r2SCAN+D4 predicts that LiAg3Se2 in P-3m1 has a unit cell volume (Z = 2) of 243.2 Å³.

OFR2 gives PbMgSSe in R3m, no. 160 a unit cell volume (hexagonal axes) of 273.5 Å³ and a number of atoms in the cell of 12.

rigid-ion Morse (force field) gives Sr4BaO5 in I4/mmm, no. 139 a unit cell volume (20 atoms) of 356.6 Å³.

r2SCAN+rVV10 gives Ba2PbCeO6 in R-3, no. 148 a unit cell volume (hexagonal axes, 30 atoms) of 488.1 Å³.

rev-vdW-DF2 gives PbZnNCl in P3m1, no. 156 a unit cell volume of 90.95 Å³, a number of atoms in the cell of 4 and a volume per atom of 22.74 Å³.

r²SCAN predicts that BiU2N2 in I4/mmm, no. 139 has a unit cell volume of 195.3 Å³, a number of formula units Z of 2 and a volume per atom of 19.53 Å³.

r²SCAN gives Na2BiIO6 in P21/c a unit cell volume (Z = 2) of 261.2 Å³.

PBEsol gives InGa3Al2Sb6 in P3m1 a unit cell volume (Z = 1) of 357.3 Å³.